First-principles data

1. TiFe6Ge6 (P6/mmm, hexagonal): r²SCAN density 7.70 g/cm^3, decomposition energy (negative if stable) 3 meV atom⁻¹, atomization energy per atom 4.45 eV/atom, DOS at the Fermi level 0.16 per eV per atom
2. K3Li3P2 (R-3m): LAK density 1.59 g/cm^3, decomposition energy (negative if stable) 28 meV atom⁻¹
3. KMo2SbO8 (P-1, triclinic): r²SCAN density 4.29 g/cm^3, decomposition energy (negative if stable) -4 meV atom⁻¹, atomization energy per atom 5.15 eV/atom
4. BaNi3O6 (P-31m, trigonal): r2SCAN+rVV10 density 5.36 g/cm^3, decomposition energy (negative if stable) 47 meV atom⁻¹, atomization energy per atom 4.94 eV/atom